Calculated properties

Task: estimate the r²SCAN+rVV10 result for In<sub>2</sub>AgAsS<sub>2</sub> (Cm).
Answer: ΔH<sub>f</sub> -0.46 eV per atom

Task: estimate the DFT (r2SCAN) result for hydrogen hexatitanate (Ti<sub>6</sub>O<sub>11</sub>(OH)<sub>2</sub>) (C2/m).
Answer: elastic constant C<sub>44</sub> 61.0 GPa, elastic constant C<sub>55</sub> 32.4 GPa, elastic constant C<sub>66</sub> 14.5 GPa, elastic constant C<sub>15</sub> 21.3 GPa, elastic constant C<sub>25</sub> 10.8 GPa and elastic constant C<sub>35</sub> 22.8 GPa

Task: estimate the hybrid DFT (HSE06) result for TaCoTlS<sub>3</sub> (P2<sub>1</sub>/m).
Answer: calculated E<sub>gap</sub> 0.14 eV

Q: What does DFT (r2SCAN) give for the (11-20) surface of YH3 (P63cm) (ending in half a plane of H over 3 H)?
A: The change in distance of the outermost H atoms from the slab midplane on relaxation is 0.05 angstrom.

Task: estimate the DFT (r2SCAN) result for GaZn<sub>2</sub>Au<sub>4</sub>Sr<sub>2</sub> (I4/mmm).
Answer: n(Ga 4p) per atom summed over filled states 3.1 and occupied Ga 4p band center relative to the Fermi level -2.92 eV

Task: estimate the r²SCAN+rVV10 shifted to the HSE06 gap result for ordered Hf<sub>0.5</sub>Zr<sub>0.5</sub>Se<sub>3</sub> (Pm).
Answer: RI (long-wavelength limit) 3.09, high-frequency dielectric constant 9.56, 589 nm refractive index 3.76, birefringence Δn at long wavelengths 0.671, optical birefringence at 589 nm 0.979 and direct absorption onset at α = 1 μm⁻¹ 1.60 eV

Task: estimate the DFT (r2SCAN) result for Ti4PdAu (P4/mmm).
Answer: volume-normalized absorption cross section of a small nanosphere in water (400–700 nm) 15 μm²/μm³ and volume-normalized absorption cross section of a small nanosphere in water (700–1350 nm) 4.0 μm²/μm³

Task: estimate the DFT (PBEsol) result for BeMgGe<sub>2</sub>As<sub>2</sub>P<sub>2</sub> (C2).
Answer: bulk modulus 71 GPa

Task: estimate the DFT (PBEsol) result for the (11-20) Ni<sub>6</sub>FeB<sub>3</sub> surface (P6<sub>3</sub>mc).
Answer: γ<sub>surf</sub> 2.70 J m⁻²

Task: estimate the r²SCAN + SOC result for Pt<sub>3</sub>NdB (P4mm) (remark: The undoped crystal's own electrons and holes change the coefficient by 10 μV/K or more up to 10²¹ per cm³ at 300 K, up to 10²¹ at 600 K and up to 10²¹ at 900 K, and the second set's often at heavier doping and lower temperature too. Those values, of which some even have their sign reversed, hang on the overlap, and on giving electrons and holes the same relaxation time. r2SCAN can close a real gap. In the DFT code and without spin-orbit coupling, HSE06 gives these bands no gap).
Answer: undoped conductivity σ along lattice vector a divided by scattering time τ at 300 K 270 ×10¹⁸ per Ω m s, undoped conductivity σ along lattice vector a divided by scattering time τ at 600 K 270 ×10¹⁸ per Ω m s, undoped conductivity σ along lattice vector a divided by scattering time τ at 900 K 270 ×10¹⁸ per Ω m s, intrinsic c-axis conductivity per unit relaxation time (σ<sub>c</sub>/τ) at T = 300 K 320 ×10¹⁸ per Ω m s, intrinsic c-axis conductivity per unit relaxation time (σ<sub>c</sub>/τ) at T = 600 K 320 ×10¹⁸ per Ω m s and intrinsic c-axis conductivity per unit relaxation time (σ<sub>c</sub>/τ) at T = 900 K 320 ×10¹⁸ per Ω m s

Task: estimate the r²SCAN+rVV10 with HSE06 band edges result for P6<sub>3</sub>/mmc Hf (0001) on top of P6<sub>3</sub>mc CdS (0001)A (remark: this method failed a lab check: a barrier's change between two metals on one substrate).
Answer: electron injection barrier 0.03 eV and hole injection barrier 2.17 eV

Q: What does DFT (r2SCAN) give for ZrAuGa (P63mc)?
A: The minimum gold–gallium bond distance d<sub>min</sub> is 2.60 angstrom and the minimum zirconium–gold bond distance d<sub>min</sub> is 2.83 angstrom.

Q: What does DFT (r2SCAN) give for AuRh<sub>3</sub>La<sub>2</sub> (R-3m)?
A: The volume per atom is 19.4 Å^3/atom.

Q: What does DFT (r2SCAN) give for Ga<sub>6</sub>NiCe (P4/mmm)?
A: The mean Ce Bader volume is 21.8 Å³, the mean Ni Bader volume is 14.6 Å³ and the mean Ga Bader volume is 17.5 Å³.

Task: estimate the r²SCAN+rVV10 result for Fm-3m TiN(100) on R-3c InF3(01-12) (remark: this method failed a lab check: work of separation).
Answer: ideal work of separation (W<sub>sep</sub>) 1.25 J m⁻²

Task: estimate the HSE06 + SOC result for WCu<sub>2</sub>Te<sub>4</sub> (I-42m).
Answer: Seebeck coefficient α at 600 K without doping 439 μV K⁻¹ and Seebeck coefficient α at 900 K without doping 318 μV K⁻¹

Q: What does revTPSS give for Cr<sub>2</sub>Mo<sub>6</sub>Sc<sub>3</sub>Zr (R3m) (remark: doubtful: it includes the strain energy of another functional's geometry)?
A: The ΔH<sub>f</sub> is 0.05 eV per atom.

Q: What does r²SCAN with HSE06 band edges give for a germanium-on-zirconium antisite defect in zirconium germanate (ZrGeO<sub>4</sub>) (I4<sub>1</sub>/a) (remark: further charges may be stable)?
A: The zero-phonon line energy E<sub>ZPL</sub> for capture of a hole by the defect with charge -2 is 3.48 eV, the relaxation energy for hole capture in charge state -2 is 1.16 eV, the average phonon energy ⟨ħω⟩ for hole trapping at a defect of charge -2 is 53 meV, the lower-bound estimate of the Huang–Rhys parameter S for hole trapping in charge state -2 is 21.9, the classical barrier for nonradiative hole capture in charge state -2 is 1.17 eV and the emission peak energy for radiative hole capture in charge state -2 is 2.33 eV.

Task: estimate the DFT (r2SCAN) result for Pd<sub>8</sub>Mn<sub>2</sub>S (P4/mmm).
Answer: bulk modulus 159 GPa

Task: estimate the DFT (r2SCAN) result for SnGaZn<sub>2</sub>Cd<sub>4</sub>La<sub>2</sub> (C222) (fixed La<sub>2</sub>Au<sub>4</sub>Zn<sub>2</sub>GaSn cell).
Answer: lowest Γ-point phonon frequency excluding acoustic modes (imaginary reported as negative) -33.45 cm-1

Task: estimate the DFT (r2SCAN) result for Rh4In3Sn (I4/mmm).
Answer: ρλ figure of merit along the worst transport axis 18.1 ×10⁻¹⁶ Ω m²

Task: estimate the DFT (r2SCAN) result for Bi12O16(PO4) (I23).
Answer: density of states at the Fermi level with spin-orbit coupling 0.17 per eV per atom

Task: estimate the r²SCAN+rVV10 result for triclinic O9 S2 U1 (P-1, triclinic).
Answer: largest eigenvalue of κ<sub>lat</sub> (r2SCAN, phonon BTE, T = 300 K) 1.69 W/m·K

Task: estimate the HSE06 + SOC result for conduction electrons in V<sub>2</sub>SnBaO<sub>8</sub> (C2/m).
Answer: Seebeck coefficient α for a doping density of 1e+18/cm³ at 900 K -789 μV K⁻¹, Seebeck coefficient α for a doping density of 1e+19/cm³ at 900 K -590 μV K⁻¹, Seebeck coefficient α for a doping density of 1e+20/cm³ at 900 K -392 μV K⁻¹ and Seebeck coefficient α for a doping density of 1e+21/cm³ at 900 K -189 μV K⁻¹

Q: What does DFT (r2SCAN) give for GaZn<sub>2</sub>Pt<sub>2</sub> (P-3m1)?
A: The ΔH<sub>f</sub> is -0.53 eV per atom.

Q: What does r²SCAN+rVV10 with HSE06 band edges give for a magnesium interstitial in ordered Mg<sub>0.5</sub>Zn<sub>0.5</sub>Se (P3m1) (remark: further charges may be stable)?
A: The (2+/+) charge transition level above the VBM is 2.63 eV, the (2+/+) charge transition level below the CBM is 0.14 eV, the (+/0) charge transition level above the VBM is 2.74 eV and the (+/0) charge transition level below the CBM is 0.03 eV.

Task: estimate the DFT (r2SCAN) result for CuAg<sub>3</sub>S<sub>2</sub> (I4<sub>1</sub>/a).
Answer: ΔH<sub>f</sub> -0.15 eV per atom

Q: What does PET-MAD-S 1.6 (machine-learned potential) give for TlGaMgSe<sub>2</sub>Te<sub>2</sub> (C2) (+3% [001]/[010] shear strain) (remark: without LO-TO splitting)?
A: The highest Γ-point phonon frequency is 265 cm-1.

Q: What does DFT (r2SCAN) give for AlGaRu (Fdd2) (temperature: 300)?
A: The largest eigenvalue of κ<sub>lat</sub> (r2SCAN, phonon BTE, T = 300 K) is 13.10 W/m·K, the κ<sub>L</sub> (avg., isotopically pure, 300 K, r2SCAN-BTE) is 11.44 W/m·K, the r2SCAN BTE 4ph share of heat-carrying phonon scattering at T = 300 K is 4.3 %, the κ-weighted median phonon MFP (r2SCAN, BTE, 300 K) is 46.9 nm, the r2SCAN phonon thermal conductivity in the a direction at 300 K from Boltzmann transport theory is 10.66 W/m·K and the b-axis κ<sub>l</sub> at T = 300 K obtained by solving the BTE with the r²SCAN functional is 13.10 W/m·K.

Task: estimate the r²SCAN+rVV10 result for C14H12BrClOS (P1).
Answer: volume per atom 11.1 Å^3/atom

Q: What does r²SCAN+rVV10 give for YLa<sub>3</sub>Ba<sub>4</sub>Te<sub>8</sub> (R-3m)?
A: The average Bader charge of Ba is 1.28 e, the average Bader charge of La is 1.59 e, the average Bader charge of Y is 1.76 e and the average Bader charge of Te is -1.46 e.

Task: estimate the DFT (r2SCAN) result for SnAuAg<sub>5</sub> (C2/c).
Answer: plasma frequency 5.68 eV, Fermi-surface rms average of v<sub>F</sub> 9.11 ×10⁵ m/s, electrical resistivity times electron MFP 14.8 ×10⁻¹⁶ Ω m², lowest plasma frequency ω<sub>p</sub> 5.23 eV, maximum plasma frequency 6.07 eV and best-axis ρλ 13.2 ×10⁻¹⁶ Ω m²